First-principles data

When CuNa<sub>2</sub>O<sub>2</sub> (Immm, #71) is calculated with r2SCAN+U, the conventional cell volume is 129.7 Å³ and the number of atoms in the cell is 10.
We ran r²SCAN on CuLa<sub>2</sub>Si<sub>3</sub> (P-6m2, #187) and found that its conventional cell volume (6 atoms) is 128.8 Å³ and its volume per atom is 21.47 Å³.
We ran HSE06+D3(BJ) on C<sub>6</sub>H<sub>2</sub>B<sub>2</sub>F<sub>2</sub>Se<sub>4</sub> (P-1, #2) and found that its unit cell volume is 251.1 Å³ and its number of atoms in the cell is 16.
We ran r²SCAN on Al<sub>2</sub>Re<sub>10</sub>V<sub>5</sub>W<sub>3</sub> (I4/mmm, #139) and found that its conventional cell volume (40 atoms) is 573.6 Å³.
We ran r²SCAN on KLa2Mn2O7 (I4/mmm) and found that its conventional cell volume (24 atoms) is 302.6 Å³.
When germanium oxide (I4/mcm, #140) is calculated with r2SCAN+rVV10, the cell volume is 159.6 Å³ and the number of formula units Z is 4.
We ran r²SCAN on BPt<sub>2</sub>Ta (P2<sub>1</sub>/m, #11) and found that its unit-cell volume is 641.3 Å³ and its number of atoms in the cell is 48.
When Ba5Ru2O9Br2 (P63/mmc) is calculated with r2SCAN+rVV10, the unit cell volume (Z = 2) is 772.2 Å³ and the volume per atom is 21.45 Å³.
We ran PBE on VPd3 (Pm-3m) (remark: not the ground state) and found that its unit cell volume (4 atoms) is 59.18 Å³.
We ran MACE-MPA-0 (machine-learned potential) on Pb2HfRuO6 (P4/mmm) and found that its unit cell volume is 136.8 Å³, its number of formula units Z is 1 and its volume per atom is 13.68 Å³.
When MgNi<sub>3</sub> (P6<sub>3</sub>/mmc, #194) is calculated with r²SCAN, the volume of the unit cell (Z = 2) is 94.91 Å³.
We ran PET-OMat-S (machine-learned potential) on CoInScTi (P4mm, #99) and found that its unit-cell volume (Z = 1) is 70.38 Å³.
We ran r2SCANh on FO<sub>5</sub>TiTlW (Ima2, #46) and found that its cell volume V (36 atoms) is 540.7 Å³.
We ran LDA on BST50 (P4/mmm, #123) and found that its unit-cell volume (10 atoms) is 119.0 Å³.
When AgGaO<sub>4</sub>Zn<sub>2</sub> (P2/m, #10) is calculated with PBE+D3, the unit cell volume (8 atoms) is 91.66 Å³.
When SrGeSe2 (P21/c) is calculated with HSE06+D3, the unit-cell volume is 414.7 Å³ and the number of formula units Z is 4.
When AsMn<sub>3</sub>Sb<sub>2</sub> (Cmcm, #63) is calculated with r²SCAN, the conventional cell volume (Z = 4) is 483.4 Å³.
When In<sub>2</sub>GaAlO<sub>6</sub> (Cm, no. 8) is calculated with r²SCAN, the unit cell volume is 233.1 Å³ and the number of formula units Z is 2.
When OsSe2 (Pnnm) is calculated with PBEsol, the cell volume V (Z = 2) is 109.6 Å³.
When Eu2SiO4 (C2221) is calculated with r2SCAN+rVV10, the volume of the conventional unit cell (Z = 4) is 397.6 Å³.
We ran PET-OMat-S (machine-learned potential) on CGe<sub>11</sub>Si<sub>2</sub> (R3m, #160) and found that its unit cell volume (hexagonal axes, 42 atoms) is 909.4 Å³.
We ran r²SCAN on cristobalite-type boron phosphate (I-4, #82) and found that its unit cell volume (12 atoms) is 126.1 Å³.
When AlP<sub>3</sub>Sb<sub>2</sub> (P3m1, #156) is calculated with PBEsol, the unit-cell volume is 160.7 Å³, the number of formula units Z is 1 and the volume per atom is 26.78 Å³.
When Au<sub>2</sub>Cs<sub>4</sub>PSb (Amm2, #38) is calculated with optB88-vdW, the cell volume V is 629.6 Å³, the number of formula units Z is 2 and the volume per atom is 39.35 Å³.